Computed values

r²SCAN predicts that a vacancy of Ge next to interstitial H in zinc-blende SiGe (F-43m) (an ordered alloy) (remark: v_Ge–H_i(-1) can rearrange into a lower defect; v_Ge–H_i(-2) can rearrange into a lower defect) has a double acceptor level (1−/2−) above Ev of 0.76 eV.
r2SCAN+rVV10 gives trigonal Cs₃CaMg₂Br₉ (P-3m1) an energy offset between the first and second valence bands of 0.00 eV.
r2SCAN+rVV10 gives monoclinic RbHf₂Br₉ (P2/c) a mean on-site interatomic force constant (IFC) for Rb of 11 N/m, a mean on-site interatomic force constant (IFC) for Hf of 222 N/m and a mean on-site interatomic force constant (IFC) for Br of 78 N/m.
r2SCAN+rVV10 with HSE06 band edges predicts that a Cmcm ScGe (001)/F-43m AlSb (110) Schottky contact, lattice match 2 (remark: this method failed a lab check: a barrier's change between two metals on one substrate) has an n-type SBH of 0.873 eV and a p-type SBH of 0.681 eV.
r2SCAN+rVV10 predicts that tetragonal Al₂SiS (I-42d) has a shear modulus μ of 38 GPa and a Young's modulus of 97 GPa.
r2SCAN+U gives K2Cu3ZrF12 (C2) a nearest-neighbour Cu–F distance of 1.89 Å, a nearest-neighbour Zr–F distance of 2.00 Å and a nearest-neighbour K–F distance of 2.75 Å.
r2SCAN+rVV10 predicts that orthorhombic Rb₂CoMnSe₄ (Fddd) has a cell volume per atom of 29 A^3/atom.
r2SCAN+rVV10 predicts that tetragonal Ba₂Ca₂Sb₂O (I4/mmm) (temp. 300 K) has a 50% quantile of the κL-weighted phonon frequency distribution of 44 1/cm and a 90% quantile of the κL-weighted phonon frequency distribution of 153 1/cm.
r2SCAN+U predicts that orthorhombic MnAl₂AsO₈ (Cmmm) has a bulk modulus B of 230 GPa.
r²SCAN predicts that tetragonal Fe₂PdAl₃ (P4/mmm) (remark: With all its spins parallel, the crystal lies 37 meV per spin above this order in r2SCAN, which is far less than in the model. So its spins don't follow the model, and none of these values can be relied on) has a critical temperature for antiferromagnetic order of 582 K, a mean-field estimate of the ordering temperature of 898 K, an asymptotic Curie temperature of -388 K, a magnon energy bandwidth of 405 meV, a max. magnon speed of 100 km/s and a lowest spin-wave speed c_min of 51 km/s.
r²SCAN predicts that tetragonal GaAl₅As₆ (P-4m2) has a lowest optical-branch frequency at the BZ center (negative for an imaginary mode) of 56.47 1/cm, a lattice thermal conductivity (κxx + κyy + κzz)/3 at 300 K of 49.59 W/m·K, a lattice contribution to the thermal conductivity normal to the c axis at 300 K of 56.19 W/m·K, a lattice thermal conductivity κL along c at 300 K of 36.40 W/m·K and a directionally averaged lattice thermal conductivity at 300 K without isotope scattering of 49.99 W/m·K.
r2SCAN+rVV10 predicts that Mg2Hg2CdSe5 (I-4m2) has a shear modulus μ of 15 GPa and a Young's modulus of 40 GPa.
r2SCAN with spin–orbit coupling predicts that holes in LaAuSb (P63/mmc) (remark: The undoped crystal's own electrons and holes change the coefficient by 10 μV/K or more up to 10²⁰ per cm³ at 300 K, up to 10²⁰ at 600 K and up to 10²⁰ at 900 K, and the second set's often at heavier doping and lower temperature too. Those values, of which some even have their sign reversed, hang on the overlap, and on giving electrons and holes the same relaxation time. r2SCAN can close a real gap) has a thermopower S with 1e+21 carriers/cm³ at 900 K of 59 μV K⁻¹.
LDA predicts that NaCl-type scandium monosulfide has a spin-fluctuation repulsion μs of 0.10.
r2SCAN+rVV10 gives non-crystalline SiO₁.₀₄₂N₀.₆₃₉ (remark: a learned potential made the glass; the cells have voids) a k_min(300 K) in the Cahill-Pohl model of 1.4 W/m·K, a high-temperature amorphous limit of thermal conductivity (Cahill–Pohl) of 1.8 W/m·K, a P-wave velocity VP of 8.13 km/s and a transverse sound velocity of 4.68 km/s.
r2SCAN+rVV10 predicts that monoclinic Ba₃Rh₂Bi₄ (C2/m) has an imaginary part of the interband dielectric function at 0.5 eV of 35, an imaginary part of the interband dielectric function at 0.75 eV of 24, an imaginary part of the interband dielectric function at 1 eV of 24, an imaginary part of the interband dielectric function at 1.25 eV of 22, an imaginary part of the interband dielectric function at 1.5 eV of 19 and an imaginary part of the interband dielectric function at 2 eV of 13.
r²SCAN gives monoclinic La₂YAg₂ (P2₁/m) an Ag 4d orbital occupancy per atom of 9.7 and an occupied Ag 4d band centre relative to EF of -5.18 eV.
r2SCAN with HSE06 band edges predicts that silicon replacing gallium in tetragonal CuMg₂GaSe₄ (I-42m) (at the chemical potential limit most favorable to the defect) (remark: further charges may be stable) has an E_f(q = +1, EF = E_VBM) of -0.50 eV, an E_f(q = 0, EF = E_VBM) of 1.58 eV and an E_f(q = -1, EF = E_VBM) of 3.64 eV.
r²SCAN gives cubic Sc₂NiAg (Fm-3m) a CIELAB lightness L* of 71, an a* coordinate in CIELAB color space of -6, a CIE b* of 4 and a chroma (C*ab) of 7.
r2SCAN+rVV10 predicts that Ia-3 AgSbF₆ (100) with an I-42d SiO₂ (001) overlayer has a minimum distance across the interface d_min of 1.59 Å.
r²SCAN gives Ba8IrPtAu2 (P2/m) a nearest-neighbour Ba–Ir distance of 3.04 Å, a nearest-neighbour Ba–Pt distance of 3.12 Å and a nearest-neighbour Ba–Au distance of 3.26 Å.
HSE predicts that a fluorine vacancy in rhombohedral AcScF₆ (R-3) has a donor level (1+/0) above Ev of 7.37 eV, a donor level (1+/0) below Ec of 1.67 eV, an acceptor level (0/1−) above Ev of 8.31 eV and an acceptor level (0/1−) below Ec of 0.73 eV.
r2SCAN+U predicts that double perovskite Sr₂CoNbO₆ (Fm-3m) has an energy offset between the first and second valence bands of 0.00 eV.
r2SCAN with spin–orbit coupling predicts that monoclinic BaAgVS₄ (P2₁/m) (remark: The undoped crystal's own electrons and holes change the coefficient by 10 μV/K or more up to 10¹⁸ per cm³ at 900 K, and the second set's often at heavier doping and lower temperature too. Those values hang on the gap, and on giving electrons and holes the same relaxation time. r2SCAN usually makes a gap too narrow) has an intrinsic σ/τ at 600 K of 0.00014 ×10¹⁸ per Ω m s and an intrinsic σ/τ at 900 K of 0.0092 ×10¹⁸ per Ω m s.
r²SCAN predicts that the (11-20) surface of trigonal Ca₃Ga₃SbSi₂O₁₄ (P321) (terminated by 2 Ca over 2 O and, on the other side, terminated by Ga over 2 O) has a surface energy averaged over both terminations of 1.52 J/m² and an average of the principal surface stresses (mean of both faces, tension positive) of -0.6 N/m.
r²SCAN gives monoclinic Y₆CAs₂ (P2₁/c) a plasma frequency of 1.25 eV, an RMS Fermi velocity of 1.90 ×10⁵ m/s, a bulk resistivity × electron mean free path of 65.6 ×10⁻¹⁶ Ω m², a smallest intraband plasma frequency of 1.18 eV, a maximum plasma frequency of 1.37 eV and a ρλ product along the best axis of 50.7 ×10⁻¹⁶ Ω m².
r²SCAN predicts that rhombohedral Ti₅Au₂C₃ (R-3m) has an imaginary part of the interband dielectric function at 3 eV of 12 and an imaginary part of the interband dielectric function at 5 eV of 11.
G0W0 from r2SCAN, with spin-orbit coupling where it matters, at 300 K gives orthorhombic ordered GaSb₀.₅As₀.₅ (Pmn2₁) (start: r²SCAN, carriers: holes) a G0W0 hole density-of-states effective mass of 0.21 m_0.
LDA predicts that the (010) surface of monoclinic AgBi₂S₃Cl (P2₁/m) (4.0-Å-thick slab) (remark: doubtful: it includes the strain energy of another functional's geometry) has a surface energy of 0.5 J/m².
optB86b-vdW predicts that trigonal Mg₃Cd₂ZnSe₆ (P3m1) (remark: doubtful: it includes the strain energy of another functional's geometry) has a ΔEf of -0.9 eV per atom.
r²SCAN gives orthorhombic MgMnHfS₄ (Imma) an average Bader volume of Mg of 6.6 Å3, an average Bader volume of Mn of 11.5 Å3, an average Bader volume of Hf of 12.3 Å3 and an average Bader volume of S of 29.8 Å3.
r²SCAN predicts that the (021) surface of orthorhombic VRh (Cmmm) has a surface energy of 2.6 J/m².